{"compound": "Bi2O3", "space_group": "Cmc21", "method": "r2SCAN+rVV10", "cell volume (Z = 4) [Å³]": 357.6}
{"compound": "MgCs2BrCl3", "space_group": "Immm", "method": "r²SCAN", "cell volume (14 atoms) [Å³]": 465.4, "volume per atom [Å³]": 33.25}
{"compound": "bcc In", "method": "PBE", "cell volume [Å³]": 55.61, "number of atoms in the cell": 2}
{"compound": "In4As3P", "space_group": "Cm", "method": "r²SCAN", "cell volume (16 atoms) [Å³]": 444.5, "volume per atom [Å³]": 27.78}
{"compound": "Ga3Fe2", "space_group": "P-3m1", "method": "r²SCAN", "cell volume [Å³]": 73.55, "number of atoms in the cell": 5}
{"compound": "C24H18N10O10", "space_group": "P-1", "method": "r2SCAN+rVV10", "cell volume (Z = 1) [Å³]": 602.0}
{"compound": "SnSi6C", "space_group": "P-42m", "method": "r²SCAN", "cell volume (8 atoms) [Å³]": 149.3}
{"compound": "Au3IBr", "space_group": "Cmcm", "method": "r2SCAN+D4", "cell volume (Z = 8) [Å³]": 1137}
{"compound": "CsRhF5", "space_group": "Imma", "method": "r²SCAN", "cell volume (28 atoms) [Å³]": 536.2, "volume per atom [Å³]": 19.15}
{"compound": "ordered Nb0.75Ta0.25", "space_group": "Fm-3m", "method": "PBEsol", "cell volume [Å³]": 281.0, "number of atoms in the cell": 16}
{"compound": "Cu5AgCo", "space_group": "R3m", "method": "EAM (force field)", "cell volume (hexagonal axes, 21 atoms) [Å³]": 267.3}
{"compound": "Zn13Na", "space_group": "Fm-3c", "method": "r²SCAN", "cell volume (Z = 8) [Å³]": 1756, "volume per atom [Å³]": 15.68}
{"compound": "La2InGe3Al4", "space_group": "Amm2", "method": "LDA", "cell volume (Z = 2) [Å³]": 409.6}
{"compound": "In2BP3O12", "space_group": "P63/m", "method": "PBE+D3", "cell volume [Å³]": 459.7, "number of formula units Z": 2}
{"compound": "V2O5", "space_group": "Fdd2", "method": "r2SCAN+U", "cell volume [Å³]": 1083, "number of atoms in the cell": 56}
{"compound": "orthorhombic MnNaO2", "method": "PBE", "cell volume (8 atoms) [Å³]": 89.20, "volume per atom [Å³]": 11.15}
{"compound": "Ga6P2AsSb3", "space_group": "P3m1", "method": "MS-B86bl", "cell volume [Å³]": 303.9, "number of formula units Z": 1, "volume per atom [Å³]": 25.33}
{"compound": "Sn2Al2AgLiSe8", "space_group": "Imm2", "method": "PBEsol", "cell volume (28 atoms) [Å³]": 651.6}
{"compound": "AlInZn2Sr", "space_group": "I4mm", "method": "r²SCAN", "cell volume (Z = 2) [Å³]": 225.4, "volume per atom [Å³]": 22.54}
{"compound": "CuTbAs2", "space_group": "P4/nmm", "method": "r²SCAN", "cell volume [Å³]": 149.7, "number of formula units Z": 2, "volume per atom [Å³]": 18.71}
{"compound": "Na2CdZnP2", "space_group": "P21/m", "method": "HSE06", "cell volume [Å³]": 232.6, "number of formula units Z": 2, "volume per atom [Å³]": 19.38}
{"compound": "GeSe2", "space_group": "P41212", "method": "OFR2", "cell volume [Å³]": 317.2, "number of atoms in the cell": 12}
{"compound": "2H-NbLiSe2", "method": "r2SCAN+rVV10", "cell volume [Å³]": 143.8, "number of formula units Z": 2}
{"compound": "AlFe4Mn3V2Si2", "space_group": "P-3m1", "method": "r²SCAN", "cell volume (12 atoms) [Å³]": 131.5}